First-principles data

When Al4GaBN6 (Cm) is calculated with DFT (PBEsol), the cell volume V (Z = 2) is 235.2 Å³.
When Pt2Mn (Immm) is calculated with MACE-MPA-0 (machine-learned potential) (remark: not the ground state), the cell volume V is 90.70 Å³, the number of atoms in the cell is 6 and the volume per atom is 15.12 Å³.
When MgGeSe2 (P63mc) is calculated with rVV10, the cell volume V (8 atoms) is 215.2 Å³ and the volume per atom is 26.90 Å³.
When Mo4C3Si (Pmm2) is calculated with r2SCAN meta-GGA, the cell volume V is 92.24 Å³ and the number of atoms in the cell is 8.
We ran MACE-MPA-0 (machine-learned potential) on GeSb2Te4 (I-4m2) and found that its cell volume V is 449.2 Å³, its number of formula units Z is 2 and its volume per atom is 32.09 Å³.
We ran r2SCAN meta-GGA on Al4AuRh3 (P4/mmm) and found that its cell volume V is 111.4 Å³ and its number of atoms in the cell is 8.
We ran DFT (PBEsol) on Rh (Fm-3m) and found that its cell volume V (4 atoms) is 53.96 Å³.
We ran r2SCAN+rVV10 on Ga2O3 (Pnma) and found that its cell volume V (20 atoms) is 208.0 Å³.